At the DFT-r2SCAN level, RhTa4V3 (space group P4/mmm, #123) shows a volume of the unit cell (8 atoms) of 125.1 Å³.
At the DFT-PBEsol level, IrMoPtW (space group Pmmm, #47) shows a volume of the unit cell (Z = 1) of 59.19 Å³.
At the DFT-r2SCAN level, Ga3O8ScZn2 (space group R-3m, #166) shows a volume of the unit cell (hexagonal axes, Z = 3) of 449.7 Å³ and a volume per atom of 10.71 Å³.
At the EAM (force field) level, tetra-auricupride (AuCu) shows a volume of the unit cell of 28.22 Å³, a number of formula units Z of 1 and a volume per atom of 14.11 Å³.
At the DFT-r2SCAN level, CoAl3O6 (space group R3) shows a volume of the unit cell (hexagonal axes, 30 atoms) of 255.0 Å³.
At the r2SCAN+rVV10 level, Br3KTc (space group C2/m, #12) shows a volume of the unit cell of 620.6 Å³ and a number of formula units Z of 4.
According to DFT-r2SCAN, Bi2Ca5O2 (space group P4/mmm, #123) has a volume of the unit cell of 216.7 Å³ and a number of formula units Z of 1.
According to PET-OMat-S (machine-learned potential), AuGaSe2 (space group P42/m, #84) has a volume of the unit cell (8 atoms) of 276.9 Å³ and a volume per atom of 34.61 Å³.